PBEsol gives RhCu in Pm$\bar{3}$m, #221 a volume of the unit cell of 25.19 Å³ and a number of formula units Z of 1.
PBE predicts that antimony trioxide in Fd$\bar{3}$m, #227 has a volume of the unit cell (Z = 16) of 1548 Å³.
r²SCAN predicts that ruthenium monoboride in I4$_1$md, #109 has a volume of the unit cell of 80.96 Å³ and a number of atoms in the cell of 8.
SevenNet-l3i5 (machine-learned potential) gives β-cobalt a volume of the unit cell of 43.76 Å³ and a number of atoms in the cell of 4.
PBEsol+D3 predicts that Cs$_2$TeCl$_4$Br$_2$ in I4/mmm, #139 has a volume of the unit cell of 573.3 Å³ and a number of atoms in the cell of 18.
rev-vdW-DF2 predicts that AuZnGe in F$\bar{4}$3m, #216 has a volume of the unit cell of 233.1 Å³ and a number of atoms in the cell of 12.
r²SCAN predicts that AcCuO2 in R-3m has a volume of the unit cell (hexagonal axes, 12 atoms) of 237.2 Å³.
MACE-MPA-0 (machine-learned potential) predicts that Ca$_2$InTaO$_6$ in P4/mmm, #123 has a volume of the unit cell (Z = 1) of 137.6 Å³.